Computed values

orthorhombic Cs<sub>4</sub>AtBr<sub>3</sub> (Cmmm)
functional: r2SCAN shifted to the HSE06 gap+SOC
refractive index at long wavelengths: 1.68
electronic permittivity: 2.81
refractive index at 589 nm: 1.71
birefringence at long wavelengths: 0.002
birefringence at 589 nm: 0.003
Abbe number: 26

monoclinic Ba<sub>3</sub>Sr<sub>7</sub>In<sub>4</sub> (C2/m)
functional: r²SCAN
electrons outside the atoms per formula unit: 0.33

Cmcm Pd3S(110) on Im-3m W(110)
functional: r2SCAN+rVV10
work of separation: 3.99 J/m²
shortest distance across: 2.42 Å
contact potential: 0.519 eV

L12-ordered CoPd<sub>3</sub>
functional: r²SCAN
interband ε2 (0.5 eV): 35
interband ε2 (0.75 eV): 26
interband ε2 (1 eV): 41
interband ε2 (1.25 eV): 41
interband ε2 (1.5 eV): 34
interband ε2 (2 eV): 21